DFT results

* Ag<sub>4</sub>CdGe<sub>2</sub>S<sub>7</sub> (space group Cc), Ca<sub>Ag</sub> defect (site 4 of 4), 1 in 8: r2SCAN (remark: doubtful: a missing or small moment may come from starting with too little spin, or none) calculated highest occupied to lowest unoccupied eigenvalue gap 0.000 eV
* bixbyite diindium trioxide, (Si<sub>In</sub>–Si<sub>In</sub>) defect complex: PBE0 E<sub>b</sub> (Si<sub>In</sub><sup>+</sup> + Si<sub>In</sub><sup>+</sup> → (Si<sub>In</sub>-Si<sub>In</sub>)<sup>2+</sup>, positive = bound) 0.54 eV
* MgIr<sub>2</sub>O<sub>4</sub> (space group Fd-3m): r2SCAN V/N 11.6 Å³/atom
* Ti<sub>4</sub>C<sub>3</sub> (space group Cmmm): r2SCAN ρ<sub>calc</sub> 4.69 g/cm³, formation energy ΔE<sub>cp</sub> relative to the most competing phases 40 meV atom⁻¹, cohesive energy 6.85 eV atom⁻¹, DOS at E<sub>F</sub> 0.43 per eV per atom